Computed values

| formula | symmetry | system | theory | remark | static dielectric constant | measured |
|---|---|---|---|---|---|---|
| orthorhombic Ba2MnTe3 | No. 62 | - | r2SCAN+rVV10 and HSE06 | - | 11.3 | - |
| pyrochlore Tm2Sn2O7 | - | - | DFT (r2SCAN) | - | 19.7 | - |
| orthorhombic MgCo2Mn2O8 | No. 44 | - | r2SCAN+U and HSE06 | - | 10.2 | - |
| trigonal Mg3Cd2ZnS6 | No. 156 | - | DFT-PBEsol | - | 8.1 | - |
| ε-Tm2S3 | - | - | DFT (r2SCAN) | - | 14.8 | - |
| FeSi4As4 | P1 | - | DFT (r2SCAN) | - | 19.2 | - |
| cotunnite-type SnCl2 | Pnma | - | r2SCAN and r2SCAN+rVV10 | - | 59.2 | - |
| tetragonal ScOBr | No. 129 | - | DFT (r2SCAN) | - | 31.2 | - |
| KIn3Cr2O8(OH)6 | R-3m | - | DFT (r2SCAN) | - | 7.5 | - |
| orthorhombic La2OS2 | No. 62 | - | DFT (r2SCAN) | - | 19.4 | - |
| orthorhombic BaCu(SeO3)2 | No. 31 | - | r2SCAN and HSE06 | - | 8.9 | - |
| cubic Ag3TaTe4 | No. 215 | - | r2SCAN and r2SCAN+rVV10 | - | 7.2 | - |
| BiFe(BO3)2 | R-3 | - | r2SCAN+U and HSE06 | - | 20.9 | - |
| triclinic LiAgSc2Se3Te | No. 1 | - | DFT (r2SCAN) | - | 8.6 | - |
| K2Li2PtO4 | C2/m | - | DFT-PBEsol | - | 10.1 | - |
| orthorhombic CsNdZnTe3 | No. 63 | - | r2SCAN and r2SCAN+rVV10 | - | 12.1 | - |
| tetragonal CaCdSi2P4 | No. 82 | - | r2SCANh | - | 14.1 | - |
| SnGe2SiS8 | P-4 | - | r2SCAN+D3(BJ)-ATM | - | 8.3 | - |
| hexagonal BaSb | No. 189 | - | r2SCAN and r2SCAN+rVV10 | - | 12.5 | - |
| monoclinic Be2Ge2AsP3 | No. 5 | - | DFT (r2SCAN) | - | 11.1 | - |
| trigonal Mg2Cd2SSe3 | No. 156 | +1% biaxial strain in the (11-20) plane | DFT-PBEsol | doubtful | 8.8 | - |
| hexagonal CdSe | - | - | DFT (LDA) | - | 11.1 | static permittivity = 10.2 (300 K) |
| GaAl2BN4 | I-42m | -3% biaxial strain in the (001) plane, other dimensions held | DFT-PBEsol | - | 8.9 | - |
| LiTaNb2O8 | P-1 | - | DFT (r2SCAN) | - | 32.1 | - |
| alpha-La2WO6 | - | -2.25% biaxial strain in the (001) plane | DFT-PBEsol | - | 21.2 | - |
| monoclinic Zn2MnTa2O8 | No. 15 | - | r2SCAN+U and HSE06 | - | 17.7 | - |
| hexagonal InAlO3 | No. 194 | - | DFT (r2SCAN) | - | 9.9 | - |
| tetragonal InAl4Sb5 | No. 119 | - | r2SCAN+D3(BJ) | - | 12.2 | - |
| Cs3Au2Cl | P4/mmm | - | DFT (r2SCAN) | - | 8.2 | - |
| monoclinic NiRe2O8 | No. 12 | - | r2SCAN+U+rVV10 and HSE06 | - | 4.9 | - |
| triclinic Rb2U3O8(TeO3)2 | No. 2 | - | DFT (r2SCAN) | - | 15.2 | - |
| rhombohedral MgZnTe2 | No. 160 | - | r2SCAN and r2SCAN+rVV10 | - | 8.9 | - |